DFT results

We ran DFT-HSE06 on CuSiB6 (space group Cmce) and found that its formation energy is 0.0 eV/atom. When Be₂Cm₂GeO₇ (space group P4̄2₁m, no. 113) is calculated with DFT-HSE06, the theoretical least direct gap is 5.45 eV and the theoretical band gap with spin-orbit coupling is 4.72 eV. When Ba₂MgIn₃Ge₄ (space group P4̄m2, no. 115) is calculated with DFT-r2SCAN, the resistivity times mean free path along worst axis is 202 ×10⁻¹⁶ Ω m². When Ba₂RuN₃ (space group Cmce, no. 64) is calculated with DFT-HSE06, the theoretical band gap is 0.0 eV. When IrSbP (space group P21/c) is calculated with HSE06 + SOC, the undoped conductivity over relaxation time (best conducting, 900 K) is 0.0054 ×10¹⁸ per Ω m s, the undoped conductivity over relaxation time (second, 900 K) is 0.0028 ×10¹⁸ per Ω m s and the undoped conductivity over relaxation time (third, 900 K) is 0.0021 ×10¹⁸ per Ω m s. When Ge₂SbSe₃ (space group P2₁/m, no. 11) is calculated with DFT-HSE06, the density of states within about 0.4 eV of the Fermi level is 0.179 states/eV per atom. We ran DFT-r2SCAN on BaS₃O₉ (space group P2₁, no. 4) and found that its electron effective mass is 16.00 m_e. We ran SCAN on Zr₂Mn₃Ga (space group R3̄m, no. 166) (at 5 GPa) and found that its volume is 14 Å³/atom. We ran DFT-r2SCAN on CrNb₄S₈ (space group P6₃/mmc, no. 194) and found that its mean Bader basin volume (Cr) is 9.8 Å³, its mean Bader basin volume (Nb) is 13.1 Å³ and its mean Bader basin volume (S) is 21.5 Å³. When LiLaNiSn (space group F4̄3m, no. 216) is calculated with r²SCAN shifted to the HSE06 gap, the refractive index at long wavelengths is 4.99, the electronic permittivity is 24.9, the refractive index at 589 nm is 3.92, the onset of direct absorption at 1 per μm is 0.98 eV, the theoretical onset above band gap is 0.43 eV and the onset of direct absorption at 10 per μm is 1.03 eV. We ran DFT-r2SCAN on tellurium(VI) oxide (space group R3̄c, no. 167) and found that its strongest infrared line is 762 cm-1, its strongest infrared line's intensity is 1157 km/mol, its total infrared intensity is 3524 km/mol and its highest polar longitudinal frequency is 873 cm-1. We ran r²SCAN+rVV10 on PbInNpCl₆ (space group P3̄1c, no. 163) and found that its effective density of valence states at 300 K is 9.6e+20 per cm³, its distance to the next valence band of its spin is 0.00 eV and its distance to the valence top of the other spin is 1.11 eV. When BaPdZnSn₂ (space group P4/nmm, no. 129) is calculated with DFT-r2SCAN, the states at the Fermi level per eV per atom of its element (Ba 5d) is 0.38, the states at the Fermi level per eV per atom of its element (Pd 4d) is 0.26, the states at the Fermi level per eV per atom of its element (Zn 3d) is 0.009, the states at the Fermi level per eV per atom of its element (Sn 5s) is 0.061 and the states at the Fermi level per eV per atom of its element (Sn 5p) is 0.51. When Mg₆PdAg₂ (space group P3̄m1, no. 164) is calculated with DFT-r2SCAN, the width of hyperbolic range is 0.00 eV and the mean interband ε2 from 800 to 2500 nm is 19. When the (201) surface of W2Re3O2N8H5 (space group Cm) is calculated with r²SCAN+rVV10 (remark: may be polar), the surface energy is 2.3 J/m2. We ran DFT-r2SCAN on a neutral vacant titanium site in Ruddlesden-Popper Ca₄Ti₃O₁₀ (site 8c at 0.0 0.01 0.86, Ti-rich) and found that its change of net moment is 0.0 μB.